Cu₂In₂TeS₃ (C2, #5), conduction electrons; HSE06 + spin-orbit coupling; highest power factor over relaxation time (300 K): 1.4 ×10¹⁰ W/(m K² s); highest power factor over relaxation time (600 K): 3.8 ×10¹⁰ W/(m K² s); highest power factor over relaxation time (900 K): 6.8 ×10¹⁰ W/(m K² s)
RbNbO3 (R3m); HSE; calculated band gap: 4.24 eV
K₄AtO₅ (I4, #79); r²SCAN; magnetic moment: 0.00 μB per atom
V2MoO6 (P-31m); WC; magnetic moment: 0.41 μB per atom